DFT results

According to PBEsol with spin–orbit coupling, Ta4CuGe [I422] has a λ of 0.40, a proportion of the total e-ph coupling strength λ carried by the three lowest-lying branches of 31 %, a superconducting transition temperature of 0.24 K, an anisotropic Tc of 0.27 K, a superconducting transition temperature from the McMillan formula of 0.27 K and a superconducting transition temperature from the Allen–Dynes formula of 0.27 K.

According to r2SCAN, SrIn2 [P63/mmc] has a λ of 0.09, a proportion of the total e-ph coupling strength λ carried by the three lowest-lying branches of 24 %, a superconducting transition temperature of 0.00 K, an anisotropic Tc of 0.00 K, an electronic specific heat coefficient γ including electron-phonon enhancement of 0.74 mJ/(K² mol of formula units) and a Fermi-level density of states g(EF) summed over spin of 0.10 per eV per atom.

According to PBEsol with spin–orbit coupling, Zr5ZnSb3 [P63/mcm] has a λ of 0.27, a proportion of the total e-ph coupling strength λ carried by the three lowest-lying branches of 7 %, a superconducting transition temperature of 0.00 K, an anisotropic Tc of 0.00 K, an electronic specific heat coefficient γ including electron-phonon enhancement of 13 mJ/(K² mol of formula units) and a Fermi-level density of states g(EF) summed over spin of 0.47 per eV per atom.

At the PBEsol with spin–orbit coupling level, Pt5AlP [P4/mmm] shows a λ of 0.14, a proportion of the total e-ph coupling strength λ carried by the three lowest-lying branches of 38 %, a superconducting transition temperature of 0.00 K, an anisotropic Tc of 0.00 K, an electronic specific heat coefficient γ including electron-phonon enhancement of 2.3 mJ/(K² mol of formula units) and a Fermi-level density of states g(EF) summed over spin of 0.12 per eV per atom.